compound & symmetry & functional & result \\
\hline
Ga3P2As & P63mc & vdW-DF2 & unit-cell volume (12 atoms) 285.3 Å³ \\
Th$_2$Se$_3$ & P4$_2$/nmc & r2SCAN & volume of the conventional unit cell 274.4 Å³; number of atoms in the cell 10 \\
Ta3Nb2C5 & R-3m & PBEsol & unit cell volume (hexagonal axes, 30 atoms) 329.4 Å³ \\
double perovskite Sr$_2$NiMoO$_6$ & I4/m & r2SCAN & cell volume (Z = 2) 242.2 Å³ \\
Pt$_2$AuCu & P4mm & PET-OMAD-S (machine-learned potential) & unit-cell volume (Z = 1) 58.27 Å³ \\
CuCd$_2$AuS$_4$ & Cmmm & r2SCAN & unit-cell volume 308.8 Å³; number of atoms in the cell 16 \\
SnOS & P213 & LDA & volume of the unit cell 183.3 Å³; number of formula units Z 4 \\
AuSi$_2$ & Pbca & SG4 & cell volume V 406.2 Å³; number of formula units Z 8 \\